According to r2SCAN meta-GGA, Y12Co5Te (Immm) has a number of electrons outside the atoms per formula unit of 1.17. At the r2SCAN meta-GGA level, Ag3Ca5 (I4/mcm) shows a number of electrons outside the atoms per formula unit of 0.12. According to r2SCAN meta-GGA, NpMg5N5 (C2/m) has a number of electrons outside the atoms per formula unit of 0.48. At the r2SCAN meta-GGA level, Zn3Sc3N (Fd-3m) shows a number of electrons outside the atoms per formula unit of 0.18. At the r2SCAN meta-GGA level, AgNi3Hf8 (P4/mmm) shows a number of electrons outside the atoms per formula unit of 0.43. At the r2SCAN+rVV10 level, Ba7AsS5 (Cmcm) shows a number of electrons outside the atoms per formula unit of 0.13. According to r2SCAN meta-GGA, Tb4CoCd (F-43m) has a number of electrons outside the atoms per formula unit of 0.10. According to r2SCAN+rVV10, La2OCl3 (C2/m) has a number of electrons outside the atoms per formula unit of 0.11.